Computed values

According to r2SCAN+rVV10, HgAl2O4 (Fd-3m) has a magnetic moment per formula unit of 0.00 μB.

At the DFT (r2SCAN) level, Zr3Mn2In (P4/mmm) shows a magnetic moment per formula unit of 0.00 μB.

According to r2SCAN+U, FeRhO3 (R3c) has a magnetic moment of 0.00 μB per formula unit.

According to DFT (r2SCAN), Ga11O15N (P1) has a net moment of 0.00 μB per formula unit.

According to DFT (r2SCAN), BeZnC (F-43m) has a net moment per formula unit of 0.00 μB.

According to r2SCAN+U, Cs2RbCoF6 (Fm-3m) has a net magnetic moment per formula unit of 0.00 μB.

At the vdW-DF-cx level, Bi2SeS3 (Cmc2_1) shows a net moment of 0.00 μB per formula unit.

According to DFT (r2SCAN), Ti3TaC4 (Pm-3m) has a total spin moment of 0.00 μB/formula unit.

According to DFT (r2SCAN), CaHgZn (P6_3/mmc) has a net moment of 0.00 μB/formula unit.

According to PBEsol+SOC, Fe6ZnSi (P4/mmm) (remark: another spin order may be lower) has a magnetic moment per formula unit of 11.46 μB.

At the DFT (r2SCAN) level, Mn4NiGa5 (P4/mmm) (remark: another spin order may be lower) shows a net moment of 11.35 μB/formula unit.

According to r2SCAN+rVV10, β-Ga2O3 (C2/m) has a total magnetic moment of 0.00 μB/formula unit.

According to r2SCAN0, Ba24GeSi7O40 (I-4m2) has a magnetic moment of 0.00 μB per formula unit.

According to DFT (r2SCAN), KSc2ThTe2 (P4/mmm) has a magnetic moment of 0.00 μB/formula unit.

According to DFT (r2SCAN), AgInTe2 (silver indium ditelluride) (I-42d) has a magnetic moment per formula unit of 0.00 μB.

At the DFT (r2SCAN) level, Zr2AgB3 (R-3m) shows a magnetic moment per formula unit of 0.00 μB.

According to DFT-PBE, TiVCu3Pb3 (P4mm) (remark: another spin order may be lower) has a total spin moment of 2.50 μB/formula unit.

At the optB86b-vdW level, CsBiO (P-3m1) shows a total spin moment of 0.00 μB per formula unit.

According to r2SCAN+rVV10, Co3Pd (Imm2) (remark: another spin order may be lower) has a total magnetic moment per formula unit of 5.81 μB.

At the DFT (r2SCAN) level, KNaSO4 (P3m1) shows a magnetic moment of 0.00 μB per formula unit.

At the DFT-PBE level, Mg2Hf5W5Rh6 (P-3m1) shows a total magnetic moment of 0.00 μB/formula unit.

At the PBE+D3(BJ) level, SbVSe4 (P3m1) (remark: another spin order may be lower) shows a net moment per formula unit of 1.09 μB.

According to DFT (r2SCAN), Ca2ScRu2 (I4/mmm) (remark: the magnetic order is undecided) has a magnetic moment of 0.00 μB/formula unit.

At the r2SCAN+U+rVV10 level, NaMn2O3(OH) (P2_1/m) shows a magnetic moment per formula unit of 0.00 μB.